Within DFT (r2SCAN), Ni3In2Se (space group R-3m) is found to have a cell volume V (hexagonal axes, Z = 6) of 674.3 Å³.

Within PBE0-1/3+SOC, CsIO3 (space group Pmn21) is found to have a cell volume V of 209.2 Å³ and a number of formula units Z of 2.

Within DFT (PBEsol), ordered Cd₀.₅Hg₀.₅Te (space group P3m1) is found to have a cell volume V (4 atoms) of 137.8 Å³.

SnZnSe₂ (space group I4/mcm) was studied in DFT (PBEsol), where its cell volume V (Z = 4) equals 340.5 Å³.

Within rev-vdW-DF2, germanium monophosphide (GeP) (space group R3̄m) is found to have a cell volume V (hexagonal axes, Z = 6) of 261.0 Å³.

Na₄TaN₃ (space group Ibca) was studied in DFT (r2SCAN), where its cell volume V (64 atoms) equals 937.6 Å³ and its volume per atom equals 14.65 Å³.

Within r2SCAN+D4, CdAl₄P₄S (space group Cm) is found to have a cell volume V (Z = 2) of 420.8 Å³ and a volume per atom of 21.04 Å³.

LuBiS₃ (space group Pnma) was studied in DFT (r2SCAN), where its cell volume V (Z = 4) equals 462.8 Å³.

Within r2SCAN+D4, θ-Fe₄Al₁₃ (space group C2/m) is found to have a cell volume V (102 atoms) of 1432 Å³ and a volume per atom of 14.04 Å³.

Within PET-MAD-S 1.6 (machine-learned potential), BeHfSi (space group P6₃/mmc) is found to have a cell volume V of 83.43 Å³ and a number of formula units Z of 2.

Within HSE03, Zr2TiCu2In3 (space group Amm2) is found to have a cell volume V of 303.8 Å³ and a number of formula units Z of 2.

Within DFT (r2SCAN), Ca₂MnGaSe₅ (space group Cmc2₁) is found to have a cell volume V (Z = 4) of 865.1 Å³ and a volume per atom of 24.03 Å³.